Computed values

trirutile magnesium antimonate, temperature: 300, grain: 50 by Boltzmann equation in PBEsol -> mean κ_L at 300 K (BTE, PBEsol) 24.82 W m-1 K-1, lattice thermal conductivity along the least conductive direction at 300 K (BTE, PBEsol) 23.25 W m-1 K-1, lattice thermal conductivity anisotropy κ_max/κ_min at 300 K (PBEsol, BTE) 1.20, mean relative phonon linewidth at 300 K (BTE, PBEsol) 0.83 %, ratio of off-diagonal to total phonon thermal conductivity at 300 K in a PBEsol BTE calculation 1.24 %, directionally averaged κ_L at 300 K for 50 nm grains from the PBEsol phonon BTE 9.35 W m-1 K-1